[HSE06] niobium hafnium carbide Nb2HfC3 (space group No. 71): volume of the unit cell = 137.5 Å³, number of atoms in the cell = 12, volume per atom = 11.46 Å³
[PET-OMAD-S (machine-learned potential)] BiAs3Se2Te4 (space group No. 44): unit-cell volume = 522.6 Å³, number of atoms in the cell = 20, volume per atom = 26.13 Å³
[SevenNet-l3i5 (machine-learned potential)] yttrium titanium aluminum oxide Y2TiAlO6 (space group No. 123): conventional cell volume = 110.1 Å³, number of atoms in the cell = 10
[r2SCAN+U] bismuth tungsten oxide Bi17W3O34 (space group No. 1): unit cell volume = 873.7 Å³, number of atoms in the cell = 54
[AM05] Sc-Hf-Zn compound ScHfZn4 (space group No. 123): conventional cell volume = 97.55 Å³, number of formula units Z = 1
[PET-MAD-S 1.6 (machine-learned potential)] RuCu2Al2 (space group P3m1): conventional cell volume = 71.89 Å³, number of formula units Z = 1
[PET-OMAD-S+D3(BJ) (machine-learned potential)] 2H β-gallium monoselenide: cell volume (8 atoms) = 183.5 Å³
[r2SCAN] KSb2PO12S2 (space group No. 2): unit cell volume = 514.1 Å³, number of atoms in the cell = 36
[r2SCAN+D3(BJ)] LaHCl2 (space group No. 194): unit cell volume (8 atoms) = 181.8 Å³
[MACE-MPA-0 (machine-learned potential)] Sr-Mg-Ag compound SrMgAg2 (space group No. 166): unit-cell volume (hexagonal axes) = 323.2 Å³, number of atoms in the cell = 12
[PBEsol] Zn2Cd2S3Se (space group No. 160): volume of the conventional unit cell (hexagonal axes, 24 atoms) = 544.5 Å³
[r2SCAN] FeNiAl2 (space group Pmmm): unit cell volume (Z = 1) = 48.76 Å³
[rigid-ion Morse (force field)] zinc scandium aluminum oxide Zn2ScAl3O8 (space group No. 166): conventional cell volume (hexagonal axes, 42 atoms) = 420.0 Å³, volume per atom = 9.999 Å³
[vdW-DF3-opt2] thallium gold sulfide TlAuS (space group No. 63): unit cell volume (12 atoms) = 320.0 Å³
[LDA] NbMo3Co3 (space group P-6m2): unit-cell volume (Z = 1) = 90.87 Å³
[SevenNet-0 (machine-learned potential)] lanthanum titanium gold silicide La2Ti3AuSi4 (space group No. 115): volume of the conventional unit cell = 197.9 Å³, number of formula units Z = 1, volume per atom = 19.79 Å³
[r2SCAN] B7NP3As3 (space group No. 160): conventional cell volume (hexagonal axes, Z = 3) = 493.5 Å³, volume per atom = 11.75 Å³
[r2SCAN+D4] chalcopyrite silver aluminum ditelluride: volume of the conventional unit cell (16 atoms) = 485.3 Å³
[vdW-DF-cx] rhombohedral Bi2Te3 (space group R-3m): conventional cell volume (hexagonal axes, 15 atoms) = 509.1 Å³, volume per atom = 33.94 Å³
[PBEsol] beryllium cadmium zinc telluride BeCd3ZnTe5 (space group No. 160): conventional cell volume (hexagonal axes) = 912.1 Å³, number of atoms in the cell = 30
[HSE06] Al3As2Sb (space group No. 119): unit cell volume = 298.8 Å³, number of formula units Z = 2, volume per atom = 24.90 Å³
[PBE] Ca3PCl3 (space group Pm-3m): cell volume (Z = 1) = 187.4 Å³
[MACE-MPA-0 (machine-learned potential)] LuFeGe2 (space group Cmcm): unit cell volume = 287.2 Å³, number of formula units Z = 4
[HSE06] Ru-Al compound RuAl2 (space group No. 225): unit-cell volume (12 atoms) = 195.3 Å³, volume per atom = 16.28 Å³